{"formula": "SrIr6Ge3Si", "sg": "P-6m2", "xc": "r²SCAN", "N(EF) including spin-orbit coupling [per eV per atom]": 0.32}
{"formula": "FeCrO3", "sg": "No. 148", "xc": "r²SCAN", "site-averaged Fe spin moment (incl. induced contributions) [μ_B]": 4.71, "site-averaged Cr spin moment (incl. induced contributions) [μ_B]": 2.72}
{"formula": "cubic Laves phase LuCo2", "sg": "No. 227", "xc": "r²SCAN", "ε1 at 633 nm": -0.51, "imaginary dielectric function ε2(633 nm)": 24}
{"formula": "BiV3O9 (010) surface", "sg": "No. 20", "case": "outermost layer 2 O, subsurface 2 V, from the bulk band edges", "xc": "r²SCAN", "E_vac − E_VBM [eV]": 9.07}
{"formula": "Sc4Sb3", "sg": "No. 220", "xc": "r²SCAN", "net spin moment [Bohr magnetons per atom]": 0.42}
{"formula": "TiB", "sg": "Pnma", "xc": "r²SCAN", "modulus of the boron nuclear quadrupole coupling e²Qq/h [MHz]": 0.170, "max. NQR freq. (B) [MHz]": 0.091}
{"formula": "KMnBr4", "sg": "No. 2", "xc": "r2SCAN+U+rVV10 shifted to the HSE06 gap", "refractive index at 589 nm at 23° to the c axis": 1.93, "refractive index n at 37° from [010] (λ = 589 nm)": 1.92, "refractive index at 589 nm for light polarized at 49° to a": 2.25}
{"formula": "Sn3Ge2Si", "sg": "Imm2", "xc": "GFN1-xTB (tight binding)", "average volume per atom [Å^3/atom]": 27.8}
{"formula": "K2Bi(IO3)5", "sg": "No. 39", "xc": "r²SCAN", "minimum I–O interatomic distance [angstrom]": 1.80, "minimum Bi–O interatomic distance [angstrom]": 2.38, "minimum K–O interatomic distance [angstrom]": 2.76}
{"formula": "Ni2GaSeS2", "sg": "P1", "xc": "r²SCAN", "elastic stiffness constant C11 [GPa]": 120, "elastic stiffness constant C12 [GPa]": 55.6, "elastic stiffness constant C13 [GPa]": 38.0, "elastic stiffness constant C22 [GPa]": 120, "elastic stiffness constant C23 [GPa]": 51.4, "elastic stiffness constant C33 [GPa]": 129}
{"formula": "BaAuZn2Al", "sg": "No. 44", "xc": "r²SCAN", "reflectivity for light of wavelength 450 nm [%]": 58, "reflectivity for light of wavelength 550 nm [%]": 64, "reflectivity for light of wavelength 633 nm [%]": 63, "reflectivity for light of wavelength 650 nm [%]": 64}
{"formula": "YBi2S4Cl", "sg": "C2/m", "xc": "HSE06", "calculated minimum direct band gap [eV]": 2.75, "calculated energy gap including spin-orbit interaction [eV]": 1.97, "calculated SOC-corrected minimum direct gap [eV]": 2.26}
{"formula": "ordered SrTe0.5Se0.5", "sg": "No. 160", "xc": "r2SCAN+rVV10", "average volume per atom [Å^3/atom]": 33.9}
{"formula": "Ru4RhNi", "sg": "No. 156", "case": "at p = 2.5 GPa", "xc": "HSE06", "calculated bandgap energy [eV]": 0.00}
{"formula": "K2CaHfSe4", "sg": "No. 10", "xc": "r2SCAN+rVV10 shifted to the HSE06 gap", "refractive index at 589 nm at 38° to the c axis": 2.40, "refractive index at 589 nm for light polarized at 21° to a": 2.67, "refractive index n along [010] at λ = 589 nm": 2.70}
{"formula": "NaDyS2", "sg": "No. 166", "case": "evaluated at temperature T = 600 K", "xc": "r²SCAN", "phonon thermal conductivity along the a axis [W/(m·K)]": 2.4, "κph ∥ b [W/(m·K)]": 2.4, "κph ∥ c [W/(m·K)]": 1.1}